According to r2SCAN meta-GGA, tetragonal Pt7InGe2Bi2 in I4/mmm, No. 139 has a unit cell volume of 479.5 Å³ and a number of atoms in the cell of 24. At the r2SCAN+U level, monoclinic La2FePdO6 in C2/m, No. 12 shows a conventional cell volume (Z = 2) of 253.2 Å³. According to optB86b-vdW, monoclinic Pb2S5 in C2, No. 5 has a unit cell volume (Z = 2) of 353.5 Å³. According to r2SCAN meta-GGA, tetragonal Mg2ZrRh4Sn in P4/mmm, No. 123 has a conventional cell volume (Z = 1) of 126.3 Å³. According to DFT (PBEsol), tetragonal ordered Cd0.5Hg0.5BeTe2 in I-42m, No. 121 has a volume of the conventional unit cell of 444.1 Å³ and a number of atoms in the cell of 16. At the r2SCAN meta-GGA level, TlCuTiTe3 in P21/m shows a unit cell volume of 334.8 Å³, a number of formula units Z of 2 and a volume per atom of 27.90 Å³. According to r2SCAN meta-GGA, trigonal LiPd2H2 in P-3m1, No. 164 has a unit cell volume (Z = 1) of 49.05 Å³ and a volume per atom of 9.810 Å³. At the rVV10 level, Au3SF2 in Immm shows a unit cell volume of 211.9 Å³, a number of atoms in the cell of 12 and a volume per atom of 17.66 Å³.